Computed values

r²SCAN gives PbBiO2Br in Cmcm an electron effective mass along c of 0.25 m0, an electron effective mass along a of 0.27 m0 and an electron effective mass along [010] of 0.73 m0.

r2SCAN with HSE06 band edges predicts that an O-on-N substitution (O(N)) in LiN3 in C2/m (crystallographic site 4i, (x, y, z) = (0.38, 0, 0.26)) has a no. of unpaired e⁻ (charge +1) of 0.00, a no. of unpaired e⁻ (charge 0) of 1, a no. of unpaired e⁻ (charge -1) of 0.00 and a no. of unpaired e⁻ (charge -2) of 1.

r2SCAN+rVV10 predicts that NaCe5Te8 in I-4 has a Ce spin moment magnitude (with SOC) of 1.03 μ_B and a net spin moment with SOC of 0.99 μB per formula unit.

HSE06 predicts that Li5RhO4 in C2/m has a net spin moment of 0.20 μB/atom.

r²SCAN predicts that Ba3PtAl10O20 in C2/m has a distance to the convex hull of 0.0 meV atom⁻¹, a crystal binding energy relative to isolated atoms of 6.17 eV per atom, a theoretical density of 4.68 g/cm^3 and a heat of formation with spin-orbit effects included of -3.102 eV per atom.

r²SCAN predicts that Mn2CrSe4 in P1 has a net spin moment of 0.00 μB/atom.

HSE06 with spin–orbit coupling gives the Ge–GaAsSb (50% Sb) heterointerface (substrate: GaAs0.8125Sb0.1875(110)) (remark: this method failed a lab check: barrier for electrons) a CBM of GaAs0.5Sb0.5 relative to Ge of 0.332 eV.

r2SCAN+rVV10 gives a-Hf26.9Si7.2O61.3N4.6 (remark: a learned potential made the glass) a mass per unit volume of 8.04 g/cm^3.

r2SCAN+rVV10 gives an Ir(111) [Fm-3m]/B6P(10-11) [R-3m] stack, lattice match 2 a shortest nearest-neighbor distance across the interface of 2.18 Å and an interface dipole (ID) of -0.397 eV.

r²SCAN gives BaYMnS4 in P-1 a 44 component of the elastic stiffness tensor in Voigt notation of 27.5 GPa, a 55 component of the elastic stiffness tensor in Voigt notation of 19.6 GPa, a 66 component of the elastic stiffness tensor in Voigt notation of 14.3 GPa, a 14 component of the elastic stiffness tensor in Voigt notation of 1.8 GPa, a 15 component of the elastic stiffness tensor in Voigt notation of 1.1 GPa and a 16 component of the elastic stiffness tensor in Voigt notation of -9.8 GPa.

r2SCAN+rVV10 gives Sr2Ag3InSb4 in P-4m2 a R(450 nm) of 48 %, a R(550 nm) of 47 %, a R(633 nm) of 41 % and a R(650 nm) of 40 %.

HSE06 gives holes in Bi7Ta3O18 in P1 (remark: The holes are so heavy that they may hop rather than move in bands, which the calculation assumes) a thermopower at 600 K for a doping level of 1e+18 cm⁻³ of 683 μV K⁻¹, a thermopower at 600 K for a doping level of 1e+19 cm⁻³ of 485 μV K⁻¹, a thermopower at 600 K for a doping level of 1e+20 cm⁻³ of 285 μV K⁻¹ and a thermopower at 600 K for a doping level of 1e+21 cm⁻³ of 73 μV K⁻¹.

r2SCAN+rVV10 predicts that C12H8BrFO in Cc has a bulk modulus K of 12 GPa.

r²SCAN gives Ca2Co5Si4 in Fmmm a 44 component of the elastic stiffness tensor in Voigt notation of 88.0 GPa, a 55 component of the elastic stiffness tensor in Voigt notation of 96.1 GPa and a 66 component of the elastic stiffness tensor in Voigt notation of 67.7 GPa.

r²SCAN gives Ru3O8 in Pmna (remark: the magnetic order is undecided) a net spin moment of 0.00 μB/atom.

r²SCAN predicts that KBaYB6O12 in R3 has a mean Bader charge on potassium atoms of 0.89 e, a mean Bader charge on barium atoms of 1.70 e, a mean Bader charge on yttrium atoms of 2.33 e, a mean Bader charge on boron atoms of 2.42 e and a mean Bader charge on oxygen atoms of -1.62 e.

r2SCAN+U predicts that Ba2FeCmO6 in Fm-3m has a 5d-projected local density of states at the Fermi level per eV per barium atom of 0.003, a 3d-projected local density of states at the Fermi level per eV per iron atom of 0.054, a N_6d(E_F) of curium in states/(eV·Cm atom) of 0.013, a N_5f(E_F) of curium in states/(eV·Cm atom) of 0.70 and a 2p-projected local density of states at the Fermi level per eV per oxygen atom of 0.16.

r2SCAN with HSE06 band edges gives the O vacancy (V(O)) in BaPd(PO4)2 in C2/m (crystallographic site 4i, (x, y, z) = (0.32, 0, 0.88)) (remark: further charges may be stable) a ZPL (e⁻ capture at q = +2) of 1.60 eV.

r²SCAN predicts that MnPt12Sn3 in P4/mmm has a net spin moment of 0.32 μB/atom.

r²SCAN gives La3Co2Zn4 in C2/m an EFG V_zz (Co) of 3.36 ×10²¹ V/m², an EFG asymmetry (Co) of 0.24, an abs(C_Q) for Co of 34.2 MHz and a maximum cobalt nuclear quadrupole resonance (NQR) frequency of 7.28 MHz.

r²SCAN predicts that VW5Mo4 in P4/mmm has a free-carrier plasma frequency of 6.25 eV, a Fermi velocity v_F (rms) of 7.19 ×10⁵ m/s, a ρ_0λ product of 9.89 ×10⁻¹⁶ Ω m², a minimum unscreened plasma frequency of 5.86 eV, a maximum plasma frequency of 6.43 eV and a resistivity × MFP along the best axis of 9.42 ×10⁻¹⁶ Ω m².

r²SCAN gives ScFe6In6 in Immm a free-carrier plasma frequency of 3.44 eV, a Fermi velocity v_F (rms) of 3.59 ×10⁵ m/s, a ρ_0λ product of 18.2 ×10⁻¹⁶ Ω m², a minimum unscreened plasma frequency of 3.24 eV, a maximum plasma frequency of 3.62 eV and a resistivity × MFP along the best axis of 15.3 ×10⁻¹⁶ Ω m².

r2SCAN+rVV10 with HSE06 band edges gives a SrTiO3(100) [Pm-3m]/SrP(10-10) [P-62m] heterostructure a VBM of SrTiO3 relative to SrP of -3.11 eV and a CBM of SrTiO3 relative to SrP of -0.91 eV.

HSE06 gives SrYF5 in P4/mmm a calculated bandgap energy of 8.58 eV.